orthorhombic CrCmS3 (space group Pnma, #62) / r2SCAN / mean electron effective mass 0.56 m_e
C4H4N2S2 (space group P21/c) / r2SCAN+rVV10 / mean electron effective mass 7.60 m_e
La2NiMnO6 (space group Fm-3m) / r2SCAN+U / mean electron effective mass 0.79 m_e
monoclinic PdSnS4 (space group C2/m, #12) / r2SCAN+rVV10 / mean electron effective mass 0.69 m_e